Calculated properties

Crystal; Space group; Method; R(450 nm) [%]; R(550 nm) [%]; R(633 nm) [%]; R(650 nm) [%]
CaLa2CoSn; P4/mmm; r²SCAN; 48; 44; 48; 49